[r²SCAN+rVV10] Ba4KAs3O [I4/mcm]: EFG V_zz (K) = 2.45 ×10²¹ V/m², EFG asymmetry parameter η at the K site = 0.00, absolute value of eQV_zz/h at the potassium nucleus = 3.58 MHz, highest-frequency K NQR line = 1.79 MHz, EFG V_zz (Ba) = 7.61 ×10²¹ V/m², EFG asymmetry parameter η at the Ba site = 1
[r2SCAN meta-GGA] V4AuZnC2 [P-6m2]: EFG V_zz (Zn) = -7.43 ×10²¹ V/m², EFG asymmetry parameter η at the Zn site = 0.00, absolute value of eQV_zz/h at the zinc nucleus = 21.9 MHz, highest-frequency Zn NQR line = 6.58 MHz, EFG asymmetry parameter η at the C site = 0.00
[r²SCAN+rVV10] CdBi4Se7 [P-3m1]: EFG V_zz (Cd) = 1.07 ×10²¹ V/m², EFG asymmetry parameter η at the Cd site = 0.00
[r2SCAN meta-GGA] CrRh5Pt2 [I4/mmm]: EFG V_zz (Cr) = -1.16 ×10²¹ V/m², EFG asymmetry parameter η at the Cr site = 0.00, absolute value of eQV_zz/h at the chromium nucleus = 4.20 MHz, highest-frequency Cr NQR line = 2.10 MHz
[r²SCAN+U] CoCuSrF6 [C2]: EFG V_zz (Sr) = -3.11 ×10²¹ V/m², EFG asymmetry parameter η at the Sr site = 0.47, absolute value of eQV_zz/h at the strontium nucleus = 22.9 MHz, highest-frequency Sr NQR line = 3.75 MHz, EFG V_zz (Cu) = -23.5 ×10²¹ V/m², EFG asymmetry parameter η at the Cu site = 0.03
[r²SCAN+rVV10] InTlK2Se4 [I-4]: EFG V_zz (Se) = -23.9 ×10²¹ V/m², EFG asymmetry parameter η at the Se site = 0.90
[r2SCAN meta-GGA] La3CrAl3Ge2 [P-62m]: EFG V_zz (La) = 7.46 ×10²¹ V/m², EFG asymmetry parameter η at the La site = 0.20, absolute value of eQV_zz/h at the lanthanum nucleus = 37.1 MHz, highest-frequency La NQR line = 7.93 MHz, EFG V_zz (Cr) = -2.13 ×10²¹ V/m², EFG asymmetry parameter η at the Cr site = 0.00
[r2SCAN meta-GGA] AgHfF5 [Immm]: EFG V_zz (Ag) = 7.35 ×10²¹ V/m², EFG asymmetry parameter η at the Ag site = 0.63, EFG V_zz (Hf) = 34.3 ×10²¹ V/m², EFG asymmetry parameter η at the Hf site = 0.12, absolute value of eQV_zz/h at the hafnium nucleus = 2797 MHz, highest-frequency Hf NQR line = 598 MHz